{"compound": "trigonal ordered Hf₁.₅Ti₁.₅C₂", "space_group": "P3m1", "method": "PBEsol", "unit cell volume (10 atoms) [Å³]": 134.7, "volume per atom [Å³]": 13.47}
{"compound": "NbS", "space_group": "Fm-3m", "method": "GFN1-xTB (tight binding)", "volume of the conventional unit cell (8 atoms) [Å³]": 141.4, "volume per atom [Å³]": 17.67}
{"compound": "trigonal Hg2 S1 Se2 Zn1", "space_group": "P3m1", "method": "PET-MAD-S 1.6 (machine-learned potential)", "unit cell volume (Z = 2) [Å³]": 313.2}
{"compound": "trigonal As4 Ca1 Zn5", "space_group": "P-3m1", "method": "PET-MAD-S 1.6 (machine-learned potential)", "volume of the conventional unit cell (10 atoms) [Å³]": 195.7}
{"compound": "monoclinic Cu1 In1 Sn1", "space_group": "Cm", "method": "PET-OMat-S (machine-learned potential)", "unit cell volume [Å³]": 399.0, "number of formula units Z": 6}
{"compound": "Pb3Sn3Se2S4", "space_group": "P1", "method": "BEEF-vdW", "unit cell volume (Z = 1) [Å³]": 353.8, "volume per atom [Å³]": 29.48}
{"compound": "monoclinic ordered Mo₀.₅W₀.₅SSe", "space_group": "Cm", "method": "r2SCAN+D3(BJ)", "cell volume V [Å³]": 230.8, "number of atoms in the cell": 12}
{"compound": "tetragonal Cu2 Pd1 Pt1", "space_group": "P4/mmm", "method": "PBEsol", "volume of the unit cell (Z = 1) [Å³]": 52.32, "volume per atom [Å³]": 13.08}
{"compound": "orthorhombic Cu1 Ga1 S4 Sn1", "space_group": "Imma", "method": "r2SCAN+rVV10", "unit cell volume [Å³]": 534.0, "number of formula units Z": 4}
{"compound": "R8 Ge", "space_group": "R-3", "method": "GFN1-xTB (tight binding)", "volume of the unit cell (hexagonal axes) [Å³]": 538.2, "number of atoms in the cell": 24}
{"compound": "orthorhombic Al2 O5 Sr2", "space_group": "Ima2", "method": "r2SCAN+rVV10", "cell volume [Å³]": 443.2, "number of atoms in the cell": 36, "volume per atom [Å³]": 12.31}
{"compound": "schreibersite (Fe₂NiP)", "method": "r²SCAN", "cell volume (32 atoms) [Å³]": 360.6, "volume per atom [Å³]": 11.27}
{"compound": "tetragonal Ag1 Al1 Cu1 Ga1 Te4", "space_group": "I-4", "method": "r²SCAN", "volume of the conventional unit cell (Z = 2) [Å³]": 463.5}
{"compound": "vacancy-ordered double perovskite Cs₂SnBr₆", "space_group": "Fm-3m", "method": "r2SCAN+rVV10", "volume of the unit cell [Å³]": 1252, "number of atoms in the cell": 36}
{"compound": "tetragonal Au4 La1", "space_group": "I4/mmm", "method": "PBEsol", "cell volume (10 atoms) [Å³]": 209.5}
{"compound": "orthorhombic As1 N3 Nb2 Ta2", "space_group": "Pmm2", "method": "PBEsol", "conventional cell volume [Å³]": 97.53, "number of formula units Z": 1, "volume per atom [Å³]": 12.19}